DFT results

We ran r2SCAN on amorphous hafnium zirconium strontium oxide (Hf₀.₆₁Zr₀.₂₃Sr₀.₁₆O₁.₈₄) (remark: a learned potential made the glass) and found that its static k value is 19.063.

When amorphous In56Ga29Hf15 oxide is calculated with r2SCAN (remark: a learned potential made the glass), the static k value is 16.782.

When a-Ge-Sb-Se-S (31 at.% Sb, 25 at.% Se and 9 at.% S, balance Ge) is calculated with r2SCAN (remark: a learned potential made the glass), the static k value is 26.884.

We ran r2SCAN on a-Si₂₂.₁Al₁₈.₁O₃₆.₅N₂₃.₃ (remark: a learned potential made the glass) and found that its static k value is 7.442.